First-principles data

PBEsol predicts that NiLaMgSi$_{2}$ (space group I$\bar{4}$m2, #119) has a unit cell volume of 179.2 Å³ and a number of formula units Z of 2.
r²SCANh gives BeCu$_{2}$GeS$_{4}$ (space group I$\bar{4}$2m, #121) a unit cell volume of 274.1 Å³ and a number of atoms in the cell of 16.
vdW-DF3-opt2 gives NbTe2 (space group P63mc) a unit cell volume of 313.7 Å³ and a number of formula units Z of 4.
r2SCAN predicts that Ba2Sr4Al3Sb3O18 (space group P-3m1) has a unit cell volume of 374.7 Å³, a number of atoms in the cell of 30 and a volume per atom of 12.49 Å³.
MACE-MPA-0 (machine-learned potential) gives SnTiSe$_{4}$ (space group Imma, #74) a unit cell volume (24 atoms) of 624.5 Å³.
r2SCAN gives ZnMgLi$_{5}$As$_{3}$ (space group P3m1, #156) a unit cell volume of 167.5 Å³ and a number of formula units Z of 1.
r2SCAN predicts that Mn3GeN (space group I4/mcm) has a unit cell volume (20 atoms) of 250.8 Å³.
PBEsol gives In$_{4}$Ag$_{2}$RhBa (space group R$\bar{3}$m, #166) a unit cell volume (hexagonal axes) of 565.3 Å³ and a number of formula units Z of 3.
r2SCAN gives Be$_{5}$K$_{2}$H$_{12}$ (space group C2, #5) a unit cell volume of 401.3 Å³ and a number of atoms in the cell of 38.
r²SCAN+U+rVV10 gives perovskite VNaF$_{3}$ a unit cell volume (Z = 4) of 239.6 Å³.
PBE+U gives Sn$_{2}$MnSrO$_{7}$ (space group Ama2, #40) a unit cell volume of 714.6 Å³ and a number of formula units Z of 4.
optB86b-vdW gives orthorhombic Ag$_{8}$SiS$_{6}$ (remark: it relaxed far from the starting structure) a unit cell volume of 1169 Å³, a number of formula units Z of 4 and a volume per atom of 19.49 Å³.
r²SCAN+rVV10 predicts that IrRbCl$_{6}$ (space group R$\bar{3}$m, #166) has a unit cell volume (hexagonal axes) of 623.8 Å³ and a number of formula units Z of 3.
MS1 predicts that RuAl4 (space group P-6m2) has a unit cell volume of 155.1 Å³, a number of formula units Z of 2 and a volume per atom of 15.51 Å³.
PBEsol+D3(BJ) predicts that Al$_{3}$GaO$_{6}$ (space group R3, #146) has a unit cell volume (hexagonal axes) of 264.0 Å³ and a number of formula units Z of 3.
r2SCAN predicts that MoWO$_{6}$ (space group P4/mmm, #123) has a unit cell volume (8 atoms) of 109.8 Å³.
r²SCAN+rVV10 predicts that Ba$_{4}$Ge$_{4}$H (space group Pmm2, #25) has a unit cell volume (9 atoms) of 261.8 Å³ and a volume per atom of 29.09 Å³.
MEAM (force field) gives D023 titanium trialuminide (space group I4/mmm, #139) a unit cell volume (Z = 4) of 262.5 Å³.
r2SCAN predicts that Al$_{8}$Nb$_{3}$Ti (space group I4/mmm, #139) has a unit cell volume (48 atoms) of 769.9 Å³ and a volume per atom of 16.04 Å³.
PBEsol gives Hg$_{2}$CuMg$_{3}$Ba$_{3}$ (space group P$\bar{6}$2m, #189) a unit cell volume of 270.3 Å³ and a number of atoms in the cell of 9.
TM gives HfAl2 (space group P6/mmm) a unit cell volume (3 atoms) of 51.54 Å³.
r²SCAN+rVV10 predicts that VGa$_{2}$CoTe$_{6}$ (space group C2/m, #12) has a unit cell volume of 1098 Å³ and a number of formula units Z of 4.
r²SCAN+rVV10 predicts that Cu$_{5}$Te$_{2}$F (space group P$\bar{1}$, #2) has a unit cell volume of 1394 Å³, a number of atoms in the cell of 80 and a volume per atom of 17.43 Å³.
B3LYP gives yellow-phase cesium tin iodide a unit cell volume of 1017 Å³ and a number of atoms in the cell of 20.